DFT results

Na2AgPO4 (I-42m) by PBEsol → minimum optical phonon frequency ω_min at the Γ point (imaginary modes negative) 57.78 cm^-1, orientationally averaged electronic relative permittivity εr,∞ 2.957, directionally averaged long-wavelength refractive index 1.720, double refraction (ne − no) -0.146
BaMn2Bi2 (I4/mmm), pressurized to 0.5 GPa by SevenNet-0 (machine-learned potential) (remark: doubtful: it relaxed to a cell whose proportions differ from the given one's by over 8%) → minimum optical phonon frequency ω_min at the Γ point (imaginary modes negative) 43.11 cm^-1
ruthenium(VIII) oxide (RuO4) (I-42m), pressurized to 3 GPa by vdW-DF3-opt2 → minimum optical phonon frequency ω_min at the Γ point (imaginary modes negative) 136.9 cm^-1
SnTa2S4Se2 (C2/m) by rVV10 → minimum optical phonon frequency ω_min at the Γ point (imaginary modes negative) 13.42 cm^-1
Ba2N2F (C2/c) by PET-MAD-S 1.6 (machine-learned potential) → minimum optical phonon frequency ω_min at the Γ point (imaginary modes negative) 65.47 cm^-1
Si2Se (Cmcm), pressurized to 2 GPa by rVV10 → minimum optical phonon frequency ω_min at the Γ point (imaginary modes negative) 63.69 cm^-1
potassium diiodoaurate(I) (KAuI2) (C2/m), keeping the TlAuI2 lattice by r2SCAN → minimum optical phonon frequency ω_min at the Γ point (imaginary modes negative) 41.19 cm^-1, orientationally averaged electronic relative permittivity εr,∞ 3.474, directionally averaged long-wavelength refractive index 1.864
Mg5HgSTe5 (Pmm2) by MACE-MPA-0 (machine-learned potential) → minimum optical phonon frequency ω_min at the Γ point (imaginary modes negative) 23.87 cm^-1
NaInSeTe (I212121) by r2SCAN → minimum optical phonon frequency ω_min at the Γ point (imaginary modes negative) 42.18 cm^-1, orientationally averaged electronic relative permittivity εr,∞ 5.315, directionally averaged long-wavelength refractive index 2.305
Pb2SnCdSe4 (Pm) by MACE-MPA-0 (machine-learned potential) → minimum optical phonon frequency ω_min at the Γ point (imaginary modes negative) 17.18 cm^-1
α-N (Pa-3), at 1.5 GPa by HSE06+D3 (remark: doubtful: the result may have an error that comes from the set-up or the analysis) → minimum optical phonon frequency ω_min at the Γ point (imaginary modes negative) -26.45 cm^-1
tin tetrahydride (SnH4) (C2/c), pressurized to 2 GPa by HSE06+D3 → minimum optical phonon frequency ω_min at the Γ point (imaginary modes negative) 39.90 cm^-1